According to r²SCAN, Ca2Rh2Mg [Immm] has a lowest optical phonon frequency at Γ (imaginary shown as negative) of 76.66 cm⁻¹.
According to GGA-PBEsol, Hg₆MgTe₇ [R3m] (uniaxial strain ∥ [0001]: +1.6%) has a lowest optical phonon frequency at Γ (imaginary shown as negative) of 13.04 cm⁻¹.